First-principles data

Crystal; System; Method; Remark; Result
La in place of Ti at the interface of C49-TiSi2(010) on Si0.5Ge0.5(001); 1.62×10¹⁴ per cm²; HSE06; "a lone dopant may differ; an idealized interface; the same calculation in r2SCAN failed its lab check"; "segregation energy from bulk C49-TiSi2 -3.40 eV; electron Schottky barrier height shift, doped minus undoped -0.06 eV"
C-on-As or C-on-P substitutional defect at the interface of In0.5Al0.5As on (001) InP; 0.72×10¹⁴ atoms/cm²; r2SCAN; -; "segregation energy from bulk InP -0.31 eV; segregation energy from bulk In0.5Al0.5As 0.18 eV"
selenium occupying germanium or silicon sites at the interface of silicon grown on (001)-oriented Si0.75Ge0.25; 1.66×10¹⁴ atoms/cm²; r2SCAN; the alloy is an ordered stand-in; "segregation energy from bulk Si0.75Ge0.25 0.00 eV; ΔE_seg (bulk Si → interface) -0.04 eV; E(solute in Si) − E(solute in Si0.75Ge0.25) 0.04 eV"
Ge(001)/NiGe(010) heterointerface with C atoms occupying Ge sites; 0.78×10¹⁴ atoms/cm²; r2SCAN; "an idealized interface; this method failed its lab check"; "ΔE_seg (bulk Ge → interface) -0.78 eV; segregation energy from bulk NiGe -1.07 eV"